Computed values

With DFT-r2SCAN, we obtain for K3ReO4 (I-42m) a magnetic moment of 0.00 μB per formula unit.
With DFT-r2SCAN, we obtain for CaO (P63/mmc) a magnetic moment of 0.00 μB/formula unit.
Calculations on KLi2CeI6 (R3) with r2SCAN+U yield a magnetic moment per formula unit of 1.0 μB.
Calculations on tetragonal Li2ZnO2 (P-42m, #111) with r2SCANh yield a net moment of 0.00 μB/formula unit.
With DFT-r2SCAN, we obtain for rhombohedral CsRbZrF6 (R3, #146) a total moment μ_tot of 0.00 μB per formula unit.
With r2SCAN+rVV10, we obtain for Ba2CuH5 (Ama2) a net magnetic moment of 0.00 μB per formula unit.
With DFT-r2SCAN, we obtain for trigonal Al2GeSiAs2 (P3m1, #156) a total magnetic moment of 0.00 μB per formula unit.
Calculations on UNi2B2C (I4/mmm) with BEEF-vdW yield a total magnetic moment per formula unit of 0.00 μB.